1. CoNi3Mn2 in P2/m, no. 10: DFT (PBEsol) (remark: not the ground state) lowest optical-branch frequency at the BZ center (negative for an imaginary mode) 130.7 cm-1